DFT results

1. bismuth magnesium oxide BiMgO₃ (P2₁/c): DFT (r2SCAN) shortest Mg–O distance 2.03 Å, shortest Bi–O distance 2.06 Å
2. PTeS3 (P21/c): r2SCAN+rVV10 in-plane electron effective mass 2.1 m₀, electron DOS mass mde 2.5 m₀, CB effective density of states at room temperature 1e+20 per cm³, gap to the next-higher conduction band 0.00 eV, mh* 1.9 m₀, in-plane mh* 1.7 m₀
3. Np₂N₂Se (P-3m1): DFT (r2SCAN) absolute local spin moment on Np including SOC 2.35 Bohr magnetons
4. clinopyroxene CaZnGe2O6 (C2/c), V on Zn's site: r2SCAN with HSE06 band edges (remark: further charges may be stable) free-to-bound emission linewidth at room temperature (electron capture in charge state +2) 0.66 eV
5. intermetallic CaIn₆Sn (P4/mmm): DFT (r2SCAN) ε1 at 633 nm -31, imaginary part of the relative permittivity at 633 nm 22
6. calcium iron oxide Ca₅FeO₆ (C2/m): r2SCAN+U F_vib(50 K) 54 meV atom⁻¹, F_vib(100 K) 53 meV atom⁻¹, F_vib(200 K) 45 meV atom⁻¹, F_vib(298 K) 27 meV atom⁻¹, F_vib(600 K) -64 meV atom⁻¹, F_vib(1000 K) -243 meV atom⁻¹
7. Ga₃Al₃P₂Sb₄ (P3m1), uniaxial strain ε = +0.75% along [11-20]: PET-OMat-S (machine-learned potential) lowest Γ-point phonon frequency excluding acoustic modes (imaginary reported as negative) 29.98 cm-1
8. scandium rhodium selenide ScRhSe₃ (R3c): DFT (r2SCAN) enthalpy of formation -1.10 eV per atom
9. intermetallic Rh₂ZnAl (Fm-3m): DFT-LDA lowest Γ-point phonon frequency excluding acoustic modes (imaginary reported as negative) 205.2 cm-1
10. wurtzite GaN (P63mc), Fe on Ga's site next to a vacancy of N: hybrid DFT (HSE06) total magnetic moment in charge state +3 5 Bohr magnetons, total magnetic moment in charge state +2 4 Bohr magnetons, total magnetic moment in charge state +1 5 Bohr magnetons, total magnetic moment in charge state 0 4 Bohr magnetons, total magnetic moment in charge state -1 3 Bohr magnetons
11. Ag₂SiTe₃ (Cc), holes: r2SCAN + spin-orbit coupling (remark: The undoped crystal's own electrons and holes change the coefficient by 10 μV/K or more up to 10¹⁸ per cm³ at 600 K and up to 10¹⁹ at 900 K, and the second set's often at heavier doping and lower temperature too. Those values hang on the gap, and on giving electrons and holes the same relaxation time. r2SCAN usually makes a gap too narrow. HSE06 gives these bands a gap of 0.94 eV) Seebeck coefficient at room temperature and a carrier concentration of 1e+18 cm⁻³ 422 uV/K, Seebeck coefficient at room temperature and a carrier concentration of 1e+19 cm⁻³ 243 uV/K, Seebeck coefficient at room temperature and a carrier concentration of 1e+20 cm⁻³ 121 uV/K, Seebeck coefficient at room temperature and a carrier concentration of 1e+21 cm⁻³ 47 uV/K
12. CsCoCl₃·2H₂O (Pcca): r2SCAN+U energy above the convex hull 0.0 meV atom⁻¹, density 3.04 g cm⁻³
13. Ca2Au7In (P-4m2): DFT (r2SCAN) DOS(EF) 0.31 per eV per atom
14. intermetallic Ca₄Cu₃Ag₃Ga₂ (R-3m), superlattice, 1/1 stacking: DFT (PBEsol) B0 66 GPa
15. 2H delafossite CuGaO₂: MACE-MPA-0 (machine-learned potential) enthalpy of formation -1.47 eV per atom
16. alpha-quartz SiO₂ (P3₂21), complex formed by an Al-for-Si substitution and a Li interstitial defect: DFT (r2SCAN) (remark: some electrons of Al_Si–Li_i(-2) may be the host's own; the host may rearrange around Li_i(-1)) association energy (isolated defects minus complex) for (Al_Si-Liᵢ)⁻² from Al_Si⁻¹ + Liᵢ⁻¹ -0.47 eV